Simulation summary

HSE06 gives Au2AgZn (space group Fm-3m) (at 16 GPa) a softest optical mode frequency at q = 0 (negative if unstable) of 112.4 1/cm.
r2SCAN+U gives NaCoF3 (space group Pnma) a maximum sphere-projected spin moment of 2.64 μB, an average spin splitting within 1 eV below the valence band maximum of 0.004 eV, a mean spin-splitting energy over the first 1 eV of the unoccupied bands of 0.002 eV and an altermagnetic stabilisation energy, min E_other − min EAM of 6.1 meV per magnetic atom. In the lab, NaCoF3 (Pnma) shows an ordered moment of 3.4 μB (for Co, 4.2 K).
HSE06 gives K2SeBr6 (space group P4/mnc) a computed direct band gap of 2.83 eV and a computed fundamental gap including spin–orbit effects of 2.40 eV.
r2SCAN+rVV10 gives hexagonal C(0001)/trigonal CaMg2N2(10-11) (remark: this method failed a lab check: work of separation) a work of separation of 0.37 J/m^2.
HSE06 gives Ti4ZrN4 (space group I4/m) (-4.5% biaxial strain in the (001) plane) a V/N of 10.3 A^3/atom.
MACE-MPA-0 (machine-learned potential) predicts that IrNi5CuAg (space group Immm) has an incompressibility of 191 GPa.
r2SCAN predicts that La4P3O4 (space group Amm2) has a visible light transmittance of a 10 nm film of 77 %, a width of the photon-energy range with hyperbolic dispersion of 0.75 eV and a mean interband ε″ (800–2500 nm) of 0.17.
r2SCAN+rVV10 gives Rb2Tl2Br5 (space group Ima2) a partial DOS of Tl 6s states at EF per eV and Tl atom of 0.20, a partial DOS of Tl 6p states at EF per eV and Tl atom of 0.034 and a partial DOS of Br 4p states at EF per eV and Br atom of 0.11.
r2SCAN gives MgHgO2 (space group R-3m) (T = 600 K) a frequency below which phonons contribute 50% of κL of 88 1/cm and a frequency below which phonons contribute 90% of κL of 253 1/cm.
r2SCAN predicts that V2Ru5Rh (space group I4/mmm) has an unscreened plasma frequency of 6.89 eV, a r.m.s. Fermi speed of 4.83 ×10⁵ m/s, a ρλ of 5.79 ×10⁻¹⁶ Ω m², a minimum plasma frequency of 6.88 eV, a maximum plasma frequency of 6.92 eV and a ρ × λ (best axis) of 5.76 ×10⁻¹⁶ Ω m².
r2SCAN+rVV10 predicts that C12H12ErNaO12 (space group C2221) has a CB effective mass mn* within the layers of 2.4 m_0, an electron effective mass for density of states calculations of 3.1 m_0, an effective density of states for electrons at T = 300 K of 1.4e+20 per cm³, an energy difference between the first and second conduction bands of 0.51 eV, a mh* of 3.0 m_0 and an in-plane mh* of 2.0 m_0.
r2SCAN predicts that Zr3Zn4 (space group I4/mmm) has a mean Bader basin volume V_Bader of Zr of 18.6 Å^3 and a mean Bader basin volume V_Bader of Zn of 17.2 Å^3.
OFR2 predicts that BaZrSiO5 (space group C2/c) has a computed bandgap of 4.13 eV.
r2SCAN predicts that Y12Cu6Al (space group Im-3) has a mean Bader basin volume V_Bader of Y of 20.9 Å^3, a mean Bader basin volume V_Bader of Cu of 27.9 Å^3 and a mean Bader basin volume V_Bader of Al of 47.1 Å^3.
r2SCAN gives CrVS3 (space group P2_1/m) (T = 300 K) an a-axis lattice thermal conductivity of 8.3 W/(m K), a κph ∥ b of 17 W/(m K) and a lattice thermal conductivity along the c axis of 7.4 W/(m K).
r2SCAN gives La4Ru2Pt (space group Cc) a V/N of 26.4 A^3/atom.